First-principles data

When Pt2Ge in Pnma is calculated with GGA-PBEsol, the volume of the unit cell (Z = 4) is 183.9 Å³. When Ni2GeS4 in I-42m is calculated with MACE-MPA-0 (machine-learned potential), the volume of the unit cell is 270.9 Å³ and the number of atoms in the cell is 14.